Simulation summary

- YUO4 (#123), ε_biax = +2.4% in the (001) plane: rVV10+U largest spin moment on one atom 1.243 μB, energy relative to the unstrained cell 20.12 meV/atom, mean in-plane stress, positive in tension 9.783 GPa
- C3H4KN7O (P21), holes: HSE06 + spin-orbit coupling (remark: The holes are so heavy that they may hop rather than move in bands, which the calculation assumes) highest power factor over relaxation time (300 K) 7.3 ×10¹⁰ W/(m K² s), highest power factor over relaxation time (600 K) 9.9 ×10¹⁰ W/(m K² s), highest power factor over relaxation time (900 K) 11 ×10¹⁰ W/(m K² s)